DFT results

We ran rVV10 on HfSnSe4 in C2/m and found that its unit cell volume is 318.7 Å³ and its number of formula units Z is 2.
When TiO₂ in Pmmn is calculated with MS1, the unit cell volume (Z = 2) is 71.45 Å³ and the volume per atom is 11.91 Å³.
When Zn₄Si in Im3̄m is calculated with PET-MAD-S 1.6 (machine-learned potential), the unit cell volume (Z = 2) is 176.8 Å³.
When TaFeCoNi in Pmmm is calculated with DFT-r2SCAN, the unit cell volume (Z = 1) is 48.64 Å³ and the volume per atom is 12.16 Å³.
When CaPO₃F in C2/m is calculated with DFT-r2SCAN, the unit cell volume (24 atoms) is 310.1 Å³ and the volume per atom is 12.92 Å³.
When Sc₅O₂ in C2/m is calculated with DFT-r2SCAN, the unit cell volume (Z = 2) is 235.1 Å³ and the volume per atom is 16.79 Å³.
We ran r2SCAN+rVV10 on Ru2Pt in P63/mmc and found that its unit cell volume is 84.06 Å³ and its number of atoms in the cell is 6.
When Mn₂SeS in R3̄m is calculated with r2SCAN+rVV10, the unit cell volume (hexagonal axes) is 219.5 Å³, the number of formula units Z is 3 and the volume per atom is 18.29 Å³.
When Zn₅S₄Se in R3m is calculated with MACE-MPA-0 (machine-learned potential), the unit cell volume (hexagonal axes) is 626.4 Å³ and the number of formula units Z is 3.
We ran DFT-r2SCAN on K₂Be₂PAs in P6̄m2 and found that its unit cell volume is 130.4 Å³ and its number of formula units Z is 1.
When Ta₂Nb₂S₅Te₃ in Cm is calculated with PBE+D3(BJ), the unit cell volume (24 atoms) is 508.2 Å³.
We ran PET-OMat-S (machine-learned potential) on SbRuO3 in P4mm and found that its unit cell volume is 64.15 Å³ and its number of formula units Z is 1.
When Ga₈Te₁₂Se₃ in C2/c is calculated with r2SCAN+rVV10, the unit cell volume is 2701 Å³, the number of atoms in the cell is 92 and the volume per atom is 29.36 Å³.
We ran DFT (LDA) on TaAuAl in P6₃/mmc and found that its unit cell volume (6 atoms) is 95.94 Å³.
We ran DFT-HSE06 on CaTa2O6 in P4/mmm and found that its unit cell volume (9 atoms) is 120.4 Å³ and its volume per atom is 13.38 Å³.
When cubic SrF₂ is calculated with DFT-PBEsol, the unit cell volume is 191.6 Å³ and the number of formula units Z is 4.
We ran DFT-PBEsol on La₄Ag₃AuSi₄ in Imm2 and found that its unit cell volume (Z = 2) is 544.2 Å³.
We ran r2SCAN+rVV10 on Zr4AuIn3 in P4/mmm and found that its unit cell volume (Z = 1) is 168.4 Å³.
We ran PET-OMAD-S (machine-learned potential) on wurtzite CuCl and found that its unit cell volume is 73.87 Å³ and its number of atoms in the cell is 4.
When MgTi2Al2 in P4/mbm is calculated with DFT-r2SCAN, the unit cell volume is 176.3 Å³, the number of formula units Z is 2 and the volume per atom is 17.63 Å³.
We ran DFT-r2SCAN on MoIr in P3̄m1 and found that its unit cell volume is 120.8 Å³ and its number of atoms in the cell is 8.
We ran DFT-r2SCAN on Ba5Sb3H in I4/mcm and found that its unit cell volume is 1390 Å³, its number of formula units Z is 4 and its volume per atom is 38.62 Å³.
We ran DFT-PBE on Ti3NbSn2B4 in P-6m2 and found that its unit cell volume is 263.0 Å³ and its number of atoms in the cell is 20.
We ran MS0 on Al₃NiRu in P3m1 and found that its unit cell volume is 72.47 Å³ and its number of atoms in the cell is 5.
When Ge(SeO₃)₂ in P2₁/c is calculated with DFT-PBE, the unit cell volume (18 atoms) is 251.3 Å³.
When scheelite-type ZrSiO₄ is calculated with DFT-PBEsol, the unit cell volume (Z = 4) is 235.0 Å³.
When Sc₂MoSi₂ in P4/mbm is calculated with SevenNet-0 (machine-learned potential), the unit cell volume is 172.4 Å³ and the number of atoms in the cell is 10.
We ran r2SCAN+U on Li₃Ti₃Cl₁₄ in P1 and found that its unit cell volume is 505.6 Å³, its number of atoms in the cell is 20 and its volume per atom is 25.28 Å³.
We ran r2SCAN+rVV10 on CuMgMnPtSe4 in P3m1 and found that its unit cell volume is 156.3 Å³ and its number of formula units Z is 1.
When SrMgAl₄ in P6/mmm is calculated with DFT-PBEsol, the unit cell volume (6 atoms) is 131.7 Å³.
We ran DFT-r2SCAN on Cs2Ca5ClF11 in Cmmm and found that its unit cell volume (Z = 4) is 1328 Å³.
We ran PET-OMat-S (machine-learned potential) on Be₄IrAl in F4̄3m and found that its unit cell volume is 229.0 Å³, its number of atoms in the cell is 24 and its volume per atom is 9.540 Å³.